Q: What does r²SCAN+rVV10 give for In5Te2Th2 [I4/mmm, No. 139]?
A: The net magnetic moment μ is 0.00 μB per atom.

Task: estimate the r²SCAN+U result for MnO12Sn3Sr4 [Im-3m, No. 229].
Answer: net magnetic moment μ 0.00 μB per atom